At the r2SCAN level, Nb5Mo4Co (P4/mmm) shows a mean Bader charge (Nb) of 0.63 e, a mean Bader charge (Mo) of -0.58 e and a mean Bader charge (Co) of -0.84 e.

At the r2SCAN level, Zr₄GaAsN₂ (P6̄m2, #187) shows a mean Bader charge (Zr) of 1.65 e, a mean Bader charge (Ga) of -1.17 e, a mean Bader charge (As) of -1.47 e and a mean Bader charge (N) of -1.97 e.

At the r2SCAN+rVV10 level, SrCeAs2 (P63/mmc) shows a mean Bader charge (Sr) of 1.42 e, a mean Bader charge (Ce) of 1.66 e and a mean Bader charge (As) of -1.54 e.

According to r2SCAN, YB₃O₆ (Pca2₁, #29) has a mean Bader charge (Y) of 2.33 e, a mean Bader charge (B) of 2.44 e and a mean Bader charge (O) of -1.61 e.

According to r2SCAN+rVV10, Ge(BF4)2 (C2/m) has a mean Bader charge (Ge) of 1.65 e, a mean Bader charge (B) of 2.52 e and a mean Bader charge (F) of -0.84 e.

According to r2SCAN, Na₃Mn₃CrS₈ (R3̄m, #166) has a mean Bader charge (Na) of 0.85 e, a mean Bader charge (Mn) of 1.37 e, a mean Bader charge (Cr) of 1.42 e and a mean Bader charge (S) of -1.01 e.

According to r2SCAN+U, CsK2PuCl6 (R3) has a mean Bader charge (Cs) of 0.88 e, a mean Bader charge (K) of 0.87 e, a mean Bader charge (Pu) of 2.07 e and a mean Bader charge (Cl) of -0.78 e.

At the r2SCAN level, SrPb₂IrO₆ (P2₁/c, #14) shows a mean Bader charge (Sr) of 1.63 e, a mean Bader charge (Pb) of 1.42 e, a mean Bader charge (Ir) of 2.21 e and a mean Bader charge (O) of -1.11 e.

At the r2SCAN level, AuBe5-type ZrNi₅ shows a mean Bader charge (Zr) of 1.70 e and a mean Bader charge (Ni) of -0.34 e.

According to r2SCAN, Mg₄NiGa₃ (Pmm2, #25) has a mean Bader charge (Mg) of 1.52 e, a mean Bader charge (Ni) of -1.73 e and a mean Bader charge (Ga) of -1.45 e.

At the r2SCAN level, Ce₂CmN₃ (Immm, #71) shows a mean Bader charge (Ce) of 1.79 e, a mean Bader charge (Cm) of 1.69 e and a mean Bader charge (N) of -1.76 e.

According to r2SCAN+rVV10, PaHIBr (R3m, #160) has a mean Bader charge (Pa) of 1.87 e, a mean Bader charge (H) of -0.62 e, a mean Bader charge (I) of -0.57 e and a mean Bader charge (Br) of -0.67 e.

At the r2SCAN level, Ag₄Zn₅Ga (P4/mmm, #123) shows a mean Bader charge (Ag) of -0.24 e, a mean Bader charge (Zn) of 0.22 e and a mean Bader charge (Ga) of -0.12 e.

At the r2SCAN level, Hf4SiN3 (P63/mmc) shows a mean Bader charge (Hf) of 1.82 e, a mean Bader charge (Si) of -1.28 e and a mean Bader charge (N) of -2.00 e.

At the r2SCAN level, LaYInGa (F4̄3m, #216) shows a mean Bader charge (La) of 1.16 e, a mean Bader charge (Y) of 1.46 e, a mean Bader charge (In) of -1.34 e and a mean Bader charge (Ga) of -1.28 e.

At the r2SCAN level, LaB₁₂H₁₂ (P31c, #159) shows a mean Bader charge (La) of 1.73 e, a mean Bader charge (B) of 0.49 e and a mean Bader charge (H) of -0.63 e.

According to r2SCAN, Ra3CaTa2O9 (P-3m1) has a mean Bader charge (Ra) of 1.63 e, a mean Bader charge (Ca) of 1.58 e, a mean Bader charge (Ta) of 2.95 e and a mean Bader charge (O) of -1.37 e.

At the r2SCAN level, Ca3Zn4Ga2 (C2/m) shows a mean Bader charge (Ca) of 1.36 e, a mean Bader charge (Zn) of -0.58 e and a mean Bader charge (Ga) of -0.88 e.

At the r2SCAN level, Pt₂AgB (Cmcm, #63) shows a mean Bader charge (Pt) of -0.34 e, a mean Bader charge (Ag) of 0.20 e and a mean Bader charge (B) of 0.48 e.

According to r2SCAN, LaRhAl (P6̄2m, #189) has a mean Bader charge (La) of 1.32 e, a mean Bader charge (Rh) of -2.13 e and a mean Bader charge (Al) of 0.81 e.

According to r2SCAN, Sc2NiPt (P4/mmm) has a mean Bader charge (Sc) of 1.58 e, a mean Bader charge (Ni) of -1.43 e and a mean Bader charge (Pt) of -1.74 e.

At the r2SCAN level, HfIrZnAl (F-43m) shows a mean Bader charge (Hf) of 1.59 e, a mean Bader charge (Ir) of -2.99 e, a mean Bader charge (Zn) of -0.25 e and a mean Bader charge (Al) of 1.65 e.

At the r2SCAN+U level, RaMn₂F₆ (P3̄1m, #162) shows a mean Bader charge (Ra) of 1.80 e, a mean Bader charge (Mn) of 1.64 e and a mean Bader charge (F) of -0.85 e.

At the r2SCAN level, SrPt₂CuGa (I4̄m2, #119) shows a mean Bader charge (Sr) of 1.44 e, a mean Bader charge (Pt) of -1.09 e, a mean Bader charge (Cu) of 0.17 e and a mean Bader charge (Ga) of 0.57 e.

According to r2SCAN, Ba3Ca (P2/m) has a mean Bader charge (Ba) of 0.20 e and a mean Bader charge (Ca) of -0.59 e.

At the r2SCAN level, MgNi₂P (Cmcm, #63) shows a mean Bader charge (Mg) of 1.63 e, a mean Bader charge (Ni) of -0.37 e and a mean Bader charge (P) of -0.88 e.

At the r2SCAN level, Y₂Ag₃ScS₆ (C2/m, #12) shows a mean Bader charge (Ag) of 0.46 e, a mean Bader charge (Y) of 2.03 e, a mean Bader charge (Sc) of 1.89 e and a mean Bader charge (S) of -1.22 e.

At the r2SCAN level, CsLiSeO₃·2H₂O (Cm, #8) shows a mean Bader charge (Cs) of 0.89 e, a mean Bader charge (Li) of 0.90 e, a mean Bader charge (H) of 0.63 e, a mean Bader charge (Se) of 2.00 e and a mean Bader charge (O) of -1.26 e.

According to r2SCAN+U+rVV10, LiMnInCl₄ (P2₁/m, #11) has a mean Bader charge (Li) of 0.89 e, a mean Bader charge (Mn) of 1.46 e, a mean Bader charge (In) of 0.81 e and a mean Bader charge (Cl) of -0.79 e.

According to r2SCAN, TaFe₂Pt (I4̄m2, #119) has a mean Bader charge (Ta) of 1.28 e, a mean Bader charge (Fe) of 0.10 e and a mean Bader charge (Pt) of -1.48 e.

At the r2SCAN+rVV10 level, Y₂PCl₂ (P3̄m1, #164) shows a mean Bader charge (Y) of 1.84 e, a mean Bader charge (P) of -2.07 e and a mean Bader charge (Cl) of -0.81 e.

At the r2SCAN+rVV10 level, Lu₂GeI₂ (R3̄m, #166) shows a mean Bader charge (Lu) of 1.74 e, a mean Bader charge (Ge) of -2.09 e and a mean Bader charge (I) of -0.70 e.